First-principles data

* AmCl6Cu (space group C2/m): r2SCAN+rVV10 formation energy -1.46 eV per atom